Computed values

Compound	Theory	Interfacial energy per unit area (γ$_{int}$) [J/m²]
RuGa on diamond(001)	r2SCAN meta-GGA	3.61
HfMo$_2$/4H-SiC(0001) interface	r2SCAN meta-GGA	0.58
scandium monosilicide/cadmium selenide (000$\bar{1}$) interface	r2SCAN meta-GGA	-1.07
trinickel silicide/AlGaN$_2$(0001) interface	r2SCAN meta-GGA	1.71
Mo$_3$Ge/silicon(100) interface	r2SCAN meta-GGA	1.39
vanadium/SiGe(100) interface	r2SCAN meta-GGA	0.203
TiB on AlAs(001)	r2SCAN meta-GGA	1.39
Zr2Cu on AlN(10-10)	r2SCAN meta-GGA	1.41
TaPd$_2$/β-Ga$_2$O$_3$(100) interface	r2SCAN meta-GGA	0.28
Sc$_5$Si$_3$/SiGe(110) interface	r2SCAN meta-GGA	0.542
TaNi$_2$Ga/gallium arsenide (110) interface	r2SCAN meta-GGA	0.76
erbium/α-Ga$_2$O$_3$(11$\bar{2}$0) interface	r2SCAN meta-GGA	-9.62
MgY/aluminum nitride (10$\bar{1}$0) interface	r2SCAN meta-GGA	0.66
HfSn/InAlAs$_2$(110) interface	r2SCAN meta-GGA	0.32
gadolinium/gallium phosphide (100) interface	r2SCAN meta-GGA	-2.84
Nb2AlC on c-BN(001)	r2SCAN meta-GGA	2.65
ruthenium/aluminum antimonide (110) interface	r2SCAN meta-GGA	0.89
CoGa/O-terminated diamond(100) interface	r2SCAN meta-GGA	-1.80
lutetium monosilicide/AlGaN$_2$(10$\bar{1}$0) interface	r2SCAN meta-GGA	1.01
lanthanum/aluminum arsenide (110) interface	r2SCAN meta-GGA	-2.24
AuCu/3C-SiC(110) interface	r2SCAN meta-GGA	2.06
Mo3Si on InP(110)	r2SCAN meta-GGA	1.46
platinum/zinc telluride (110) interface	r2SCAN meta-GGA	0.445
YRh$_2$/gallium nitride (10$\bar{1}$0) interface	r2SCAN meta-GGA	0.90